1. MgWN2 in R3m: HSE total magnetic moment 0.00 μB per formula unit
2. CaEuO2 in R-3m: r²SCAN+rVV10 (remark: the magnetic order is undecided) total magnetic moment 0.00 μB per formula unit
3. Hf2MoCoIr2Si3 in Amm2: r²SCAN-L (remark: another spin order may be lower) total magnetic moment 1.09 μB per formula unit
4. SrNiAl3 in I4mm: r²SCAN total magnetic moment 0.00 μB per formula unit